* Hf2Ti2PdCu (Cmmm): r²SCAN volume of the unit cell (12 atoms) 208.2 Å³